Computed values

r²SCAN predicts that CaRuSi2 (P21/m) has a plasma energy of 3.81 eV, a root-mean-square Fermi velocity of 5.18 ×10⁵ m/s, a bulk resistivity × electron mean free path of 18.6 ×10⁻¹⁶ Ω m², a ħω_p,min of 2.85 eV, an ωp,max of 4.43 eV and a product of resistivity and electron mean free path along the most favourable axis of 14.6 ×10⁻¹⁶ Ω m².

r²SCAN predicts that V6BP2 (P-62m) has a plasma energy of 2.13 eV, a root-mean-square Fermi velocity of 1.90 ×10⁵ m/s, a bulk resistivity × electron mean free path of 22.9 ×10⁻¹⁶ Ω m², a ħω_p,min of 2.07 eV, an ωp,max of 2.23 eV and a product of resistivity and electron mean free path along the most favourable axis of 20.5 ×10⁻¹⁶ Ω m².

r²SCAN gives NbPdAl2 (P4/mmm) a plasma energy of 4.44 eV, a root-mean-square Fermi velocity of 5.75 ×10⁵ m/s, a bulk resistivity × electron mean free path of 15.2 ×10⁻¹⁶ Ω m², a ħω_p,min of 4.25 eV, an ωp,max of 4.53 eV and a product of resistivity and electron mean free path along the most favourable axis of 15.0 ×10⁻¹⁶ Ω m².

r²SCAN predicts that the titanium niobium selenide Ti2NbSe4 (C2/m) has a plasma energy of 1.84 eV, a root-mean-square Fermi velocity of 2.65 ×10⁵ m/s, a bulk resistivity × electron mean free path of 41.7 ×10⁻¹⁶ Ω m², a ħω_p,min of 1.11 eV, an ωp,max of 2.30 eV and a product of resistivity and electron mean free path along the most favourable axis of 27.8 ×10⁻¹⁶ Ω m².

r²SCAN gives the strontium zirconium ruthenium oxide SrZrRuO6 (P-31c) a plasma energy of 0.77 eV, a root-mean-square Fermi velocity of 0.78 ×10⁵ m/s, a bulk resistivity × electron mean free path of 69.1 ×10⁻¹⁶ Ω m², a ħω_p,min of 0.67 eV, an ωp,max of 0.93 eV and a product of resistivity and electron mean free path along the most favourable axis of 46.9 ×10⁻¹⁶ Ω m².

r2SCAN+rVV10 predicts that As16Te3 (R-3m) has a plasma energy of 1.57 eV, a root-mean-square Fermi velocity of 4.79 ×10⁵ m/s, a bulk resistivity × electron mean free path of 107 ×10⁻¹⁶ Ω m², a ħω_p,min of 1.01 eV, an ωp,max of 1.78 eV and a product of resistivity and electron mean free path along the most favourable axis of 85.8 ×10⁻¹⁶ Ω m².

r²SCAN gives Ca2InSn5 (Pbam) a plasma energy of 5.80 eV, a root-mean-square Fermi velocity of 9.12 ×10⁵ m/s, a bulk resistivity × electron mean free path of 14.4 ×10⁻¹⁶ Ω m², a ħω_p,min of 5.61 eV, an ωp,max of 6.02 eV and a product of resistivity and electron mean free path along the most favourable axis of 13.4 ×10⁻¹⁶ Ω m².

r²SCAN gives intermetallic LaYNiCu (Amm2) a plasma energy of 3.66 eV, a root-mean-square Fermi velocity of 3.52 ×10⁵ m/s, a bulk resistivity × electron mean free path of 14.2 ×10⁻¹⁶ Ω m², a ħω_p,min of 3.10 eV, an ωp,max of 4.02 eV and a product of resistivity and electron mean free path along the most favourable axis of 11.6 ×10⁻¹⁶ Ω m².

r²SCAN predicts that intermetallic YPd2AgGa2 (P-3m1) has a plasma energy of 5.85 eV, a root-mean-square Fermi velocity of 7.50 ×10⁵ m/s, a bulk resistivity × electron mean free path of 11.3 ×10⁻¹⁶ Ω m², a ħω_p,min of 5.04 eV, an ωp,max of 6.21 eV and a product of resistivity and electron mean free path along the most favourable axis of 10.2 ×10⁻¹⁶ Ω m².

r²SCAN gives intermetallic Sr5Al5Bi (P-6m2) a plasma energy of 0.80 eV, a root-mean-square Fermi velocity of 3.20 ×10⁵ m/s, a bulk resistivity × electron mean free path of 264 ×10⁻¹⁶ Ω m², a ħω_p,min of 0.77 eV, an ωp,max of 0.87 eV and a product of resistivity and electron mean free path along the most favourable axis of 233 ×10⁻¹⁶ Ω m².

r²SCAN predicts that intermetallic LaNbRu (P4/nmm) has a plasma energy of 4.51 eV, a root-mean-square Fermi velocity of 4.24 ×10⁵ m/s, a bulk resistivity × electron mean free path of 10.7 ×10⁻¹⁶ Ω m², a ħω_p,min of 4.34 eV, an ωp,max of 4.59 eV and a product of resistivity and electron mean free path along the most favourable axis of 10.5 ×10⁻¹⁶ Ω m².

r2SCAN+U+rVV10 predicts that the sodium thallium manganese bromide NaTl3Mn2Br9 (P-3m1) has a plasma energy of 0.88 eV, a root-mean-square Fermi velocity of 2.83 ×10⁵ m/s, a bulk resistivity × electron mean free path of 183 ×10⁻¹⁶ Ω m², a ħω_p,min of 0.59 eV, an ωp,max of 1.00 eV and a product of resistivity and electron mean free path along the most favourable axis of 147 ×10⁻¹⁶ Ω m².